Computed values

1. Cd₃Ni₂Zr (P6/mmm): r²SCAN+rVV10 cell volume V 104.7 Å³, number of atoms in the cell 6
2. As₄Te₃ (R3̄m): r²SCAN+rVV10 volume of the unit cell (hexagonal axes, Z = 3) 539.9 Å³, volume per atom 25.71 Å³
3. In₅As₂Sb₃ (R3m): LDA unit cell volume (hexagonal axes, 30 atoms) 938.2 Å³, volume per atom 31.27 Å³
4. Sb2O3 (P42/mcm): LDA volume of the conventional unit cell (Z = 2) 146.8 Å³, volume per atom 14.68 Å³
5. PdAsF₆Br (P1): r²SCAN+rVV10 conventional cell volume (Z = 1) 138.2 Å³, volume per atom 15.36 Å³
6. delafossite CuYO₂ (R3̄m): PBEsol unit cell volume (hexagonal axes, Z = 3) 180.8 Å³, volume per atom 15.07 Å³
7. SnGeSeTe (Pmn2₁): LDA volume of the unit cell (8 atoms) 207.0 Å³, volume per atom 25.87 Å³
8. fluorite-type PtGa2 (Fm-3m): r2SCAN cell volume V (Z = 4) 209.2 Å³, volume per atom 17.43 Å³